DFT results

Calculations on Cu1 O2 Pt1 (Pmna) with r2SCAN yield a cohesive energy with spin-orbit coupling of 4.35 eV/atom.

Calculations on Ni2 Pt9 Ti1 (P4/mmm) with r2SCAN yield a cohesive energy with spin-orbit coupling of 5.37 eV/atom.